DFT results

[r2SCAN+rVV10 with HSE06 band edges] zinc telluride, substitutional chromium impurity at the zinc site, growth conditions most conducive to defect formation (remark: further charges may be stable): ΔEf(q = +2) with the Fermi energy at the VBM = 1.02 eV, ΔEf(q = +1) with the Fermi energy at the VBM = 0.52 eV, ΔEf(q = 0) with the Fermi energy at the VBM = 0.91 eV, ΔEf(q = -1) with the Fermi energy at the VBM = 2.15 eV
[r2SCAN with HSE06 band edges] beta-RbNdMo2O8, neodymium-on-rubidium antisite, growth conditions most conducive to defect formation: ΔEf(q = +2) with the Fermi energy at the VBM = -6.22 eV, ΔEf(q = +1) with the Fermi energy at the VBM = -1.94 eV
[r2SCAN with HSE06 band edges] krieselite (Al2GeO4F2), substitutional magnesium impurity at the aluminum site, growth conditions most conducive to defect formation (remark: further charges may be stable): ΔEf(q = 0) with the Fermi energy at the VBM = 1.83 eV, ΔEf(q = -1) with the Fermi energy at the VBM = 3.76 eV
[r2SCAN with HSE06 band edges] wurtzite-stannite Cu2CdGeS4 (Pmn21), Cu vacancy, in the growth that favours it most: ΔEf(q = 0) with the Fermi energy at the VBM = 0.89 eV, ΔEf(q = -1) with the Fermi energy at the VBM = 0.98 eV
[r2SCAN with HSE06 band edges] Ag6Mo10O33 (No. 2), vacancy on the molybdenum sublattice, chemical potentials from equilibrium with the compound's decomposition products, position 2i, (x, y, z) = (0.18, -0.0, 0.68) (remark: further charges may be stable): ΔEf(q = 0) with the Fermi energy at the VBM = 5.89 eV, ΔEf(q = -1) with the Fermi energy at the VBM = 6.50 eV, ΔEf(q = -2) with the Fermi energy at the VBM = 7.33 eV, ΔEf(q = -3) with the Fermi energy at the VBM = 9.45 eV, ΔEf(q = -4) with the Fermi energy at the VBM = 11.86 eV, ΔEf(q = -5) with the Fermi energy at the VBM = 14.91 eV
[r2SCAN with HSE06 band edges] anatase titanium dioxide (No. 141), iron interstitial defect, growth conditions most conducive to defect formation (remark: further charges may be stable): ΔEf(q = +4) with the Fermi energy at the VBM = -9.40 eV, ΔEf(q = +3) with the Fermi energy at the VBM = -7.70 eV, ΔEf(q = +2) with the Fermi energy at the VBM = -5.15 eV, ΔEf(q = +1) with the Fermi energy at the VBM = -2.04 eV
[r2SCAN+rVV10 with HSE06 band edges] chalcostibite copper antimony disulfide (No. 62), vacancy on the sulfur sublattice, growth environment most conducive to this defect, lattice site 4c (0.12, 0.25, 0.32): ΔEf(q = +2) with the Fermi energy at the VBM = 0.62 eV, ΔEf(q = 0) with the Fermi energy at the VBM = 1.72 eV
[r2SCAN+rVV10 with HSE06 band edges] AgMg2AlSe4 (I-42m), Al vacancy, in the growth that favours it most (remark: further charges may be stable): ΔEf(q = -3) with the Fermi energy at the VBM = 8.10 eV
[r2SCAN with HSE06 band edges] ordered AgBSe0.5S1.5 (No. 5), sulfur-on-selenium antisite, growth conditions most conducive to defect formation (remark: further charges may be stable; Its formation energy is below zero at every Fermi level, so either the crystal takes up this defect in bulk, or a competing phase that would limit it isn't listed): ΔEf(q = 0) with the Fermi energy at the VBM = -0.22 eV, ΔEf(q = -1) with the Fermi energy at the VBM = 2.15 eV, ΔEf(q = -2) with the Fermi energy at the VBM = 4.52 eV
[r2SCAN with HSE06 band edges] InGa2N3 (No. 36), substitutional tin impurity at the indium site, equilibrated with the crystal's decomposition phases: ΔEf(q = +1) with the Fermi energy at the VBM = -1.35 eV, ΔEf(q = 0) with the Fermi energy at the VBM = 0.79 eV
[r2SCAN+rVV10 with HSE06 band edges] Cu2CdSnTeSe3 (No. 8), vacancy on the tin sublattice, growth conditions most conducive to defect formation: ΔEf(q = +2) with the Fermi energy at the VBM = 1.97 eV
[r2SCAN with HSE06 band edges] half-Heusler titanium cobalt antimonide, substitutional selenium impurity at the antimony site, growth conditions most conducive to defect formation (remark: further charges may be stable): ΔEf(q = +1) with the Fermi energy at the VBM = -0.13 eV, ΔEf(q = 0) with the Fermi energy at the VBM = 1.25 eV
[r2SCAN with HSE06 band edges] Ga2AlN3 (No. 44), substitutional magnesium impurity at the aluminum site, growth conditions most conducive to defect formation (remark: further charges may be stable): ΔEf(q = 0) with the Fermi energy at the VBM = 2.09 eV, ΔEf(q = -1) with the Fermi energy at the VBM = 2.87 eV
[r2SCAN+rVV10 with HSE06 band edges] rhombohedral Bi2Se3 (R-3m), O on Se's site, site 6c at 0 0 0.21, in the growth that favours it most: ΔEf(q = +4) with the Fermi energy at the VBM = 1.69 eV
[r2SCAN with HSE06 band edges] Al2CS (No. 122), substitutional erbium impurity at the aluminum site, growth conditions most conducive to defect formation: ΔEf(q = +2) with the Fermi energy at the VBM = 1.64 eV, ΔEf(q = +1) with the Fermi energy at the VBM = 1.83 eV, ΔEf(q = 0) with the Fermi energy at the VBM = 2.71 eV
[r2SCAN with HSE06 band edges] ordered Mg0.5Zn0.5O (No. 166), vacancy on the zinc sublattice, growth conditions most conducive to defect formation: ΔEf(q = +2) with the Fermi energy at the VBM = 3.57 eV, ΔEf(q = -1) with the Fermi energy at the VBM = 4.55 eV, ΔEf(q = -2) with the Fermi energy at the VBM = 5.60 eV
[r2SCAN with HSE06 band edges] pirquitasite (silver zinc tin sulfide) (No. 82), substitutional strontium impurity at the silver site, growth environment most conducive to this defect, lattice site 2c (0, 0.5, 0.25): ΔEf(q = +1) with the Fermi energy at the VBM = 0.05 eV, ΔEf(q = 0) with the Fermi energy at the VBM = 1.66 eV
[r2SCAN with HSE06 band edges] Y4Si2O7S3 (No. 141), vacancy on the oxygen sublattice, 32i site at (0.12, 0.11, 0.04), under the growth conditions most favorable for the defect (remark: further charges may be stable): ΔEf(q = +2) with the Fermi energy at the VBM = -1.88 eV, ΔEf(q = +1) with the Fermi energy at the VBM = 0.09 eV, ΔEf(q = 0) with the Fermi energy at the VBM = 1.16 eV
[r2SCAN with HSE06 band edges] tantala (No. 8), substitutional titanium impurity at the tantalum site, Wyckoff position 2a at (0.48, 0, 0.45), chemical potentials most favourable to the defect: ΔEf(q = +1) with the Fermi energy at the VBM = 1.39 eV, ΔEf(q = -1) with the Fermi energy at the VBM = 2.63 eV, ΔEf(q = -2) with the Fermi energy at the VBM = 6.81 eV
[r2SCAN with HSE06 band edges] KScO2 (No. 166), hydrogen interstitial defect, growth conditions most conducive to defect formation: ΔEf(q = +1) with the Fermi energy at the VBM = -1.26 eV, ΔEf(q = -1) with the Fermi energy at the VBM = 6.28 eV
[r2SCAN+rVV10 with HSE06 band edges] ordered GaSb0.75As0.25 (No. 215), vacancy on the gallium sublattice, growth conditions most conducive to defect formation (remark: further charges may be stable): ΔEf(q = +1) with the Fermi energy at the VBM = 2.60 eV, ΔEf(q = 0) with the Fermi energy at the VBM = 2.45 eV, ΔEf(q = -1) with the Fermi energy at the VBM = 2.47 eV, ΔEf(q = -2) with the Fermi energy at the VBM = 2.68 eV, ΔEf(q = -3) with the Fermi energy at the VBM = 3.20 eV
[r2SCAN with HSE06 band edges] strontium trisulfide (No. 113), substitutional nitrogen impurity at the sulfur site, Wyckoff site 4e at 0.18, 0.68, 0.47, growth conditions giving the lowest defect formation energy: ΔEf(q = +1) with the Fermi energy at the VBM = 2.35 eV, ΔEf(q = 0) with the Fermi energy at the VBM = 3.05 eV, ΔEf(q = -1) with the Fermi energy at the VBM = 4.68 eV
[r2SCAN with HSE06 band edges] BaPt2P3 (No. 14), substitutional sulfur impurity at the phosphorus site, Wyckoff site 4e at 0.07, 0.12, 0.57, growth conditions giving the lowest defect formation energy: ΔEf(q = +1) with the Fermi energy at the VBM = 0.88 eV, ΔEf(q = 0) with the Fermi energy at the VBM = 1.34 eV
[r2SCAN with HSE06 band edges] MgAs2 (No. 98), hydrogen interstitial defect, growth conditions most conducive to defect formation: ΔEf(q = +1) with the Fermi energy at the VBM = 0.67 eV, ΔEf(q = -1) with the Fermi energy at the VBM = 2.93 eV